Within r²SCAN+rVV10 with HSE06 band edges, Eu on Ag's site in Ag2SnTeSe2 (space group Cmc21) (in the growth that favours it most) (remark: further charges may be stable) is found to have a formation energy with Fermi level in mid gap of 0.73 eV.

Within r²SCAN with HSE06 band edges, interstitial Al in AlVO4 (space group C2/m) (in the growth that favours it most) is found to have a formation energy with Fermi level in mid gap of 1.95 eV.

Within r²SCAN with HSE06 band edges, Al_Mg in SnMg6O8 (space group Fm-3m, No. 225) (in the growth that favours it most) (remark: further charges may be stable; The perfect crystal gains by a distortion that a defect or a carrier set off in another calculation, so it is probably unstable at 0 K, and these numbers are for the undistorted form) is found to have a formation energy with Fermi level in mid gap of 0.54 eV.

H_i in ordered CuGaSe1.5S0.5 (space group C2, No. 5) (in the growth that favours it most) was studied in r²SCAN with HSE06 band edges, where its formation energy with Fermi level in mid gap equals 1.87 eV.

Within r²SCAN+rVV10 with HSE06 band edges, S_Cd in Cd3TeS2 (space group Fdd2, No. 43) (site 16b at 0.02 0.08 0.51, in the growth that favours it most) (remark: further charges may be stable) is found to have a formation energy with Fermi level in mid gap of 2.42 eV.

N_S in PbFCl-type NdSF (in the growth that favours it most) was studied in r²SCAN with HSE06 band edges (remark: further charges may be stable), where its formation energy with Fermi level in mid gap equals 2.22 eV.

Y_La in YLa3O6 (space group Ia-3, No. 206) (in the growth that favours it most) was studied in r²SCAN with HSE06 band edges, where its formation energy with Fermi level in mid gap equals 0.14 eV.

H_i in orthorhombic perovskite GaLaO3 (in the growth that favours it most) was studied in r²SCAN with HSE06 band edges, where its formation energy with Fermi level in mid gap equals 1.54 eV.

Interstitial H in HgCd2S3 (space group Cmc21) (in the growth that favours it most) was studied in r²SCAN+rVV10 with HSE06 band edges, where its formation energy with Fermi level in mid gap equals 0.83 eV.

Within r²SCAN+rVV10 with HSE06 band edges, V_Si in BiSiTe3 (space group R-3, No. 148) (in the growth that favours it most) (remark: further charges may be stable) is found to have a formation energy with Fermi level in mid gap of 0.52 eV.

Within r²SCAN with HSE06 band edges, C on Sn's site in Ca2Sn (space group Pnma) (in the growth that favours it most) is found to have a formation energy with Fermi level in mid gap of 2.02 eV.

Within r²SCAN with HSE06 band edges, Al on Si's site in Zn2SiO4-III (space group Pnma) (in the growth that favours it most) (remark: further charges may be stable) is found to have a formation energy with Fermi level in mid gap of 1.65 eV.

Within r²SCAN+rVV10 with HSE06 band edges, La_Ca in YCaLiBr6 (space group P-31c, No. 163) (in the growth that favours it most) (remark: further charges may be stable) is found to have a formation energy with Fermi level in mid gap of -0.65 eV.

Within r²SCAN with HSE06 band edges, In_Cd in ordered Hg0.5Cd0.5O (space group C2/m, No. 12) (in equilibrium with the phases into which the crystal would decompose) (remark: The perfect crystal gains by a distortion that a defect or a carrier set off in another calculation, so it is probably unstable at 0 K, and these numbers are for the undistorted form) is found to have a formation energy with Fermi level in mid gap of -0.49 eV.

V_In in β-NaFeO2-type InLiSe2 (in the growth that favours it most) was studied in r²SCAN+rVV10 with HSE06 band edges (remark: further charges may be stable), where its formation energy with Fermi level in mid gap equals 2.48 eV.

Ce_In in ordered In0.5Al0.5As (space group R3m, No. 160) (in the growth that favours it most) was studied in r²SCAN+rVV10 with HSE06 band edges, where its formation energy with Fermi level in mid gap equals 2.47 eV.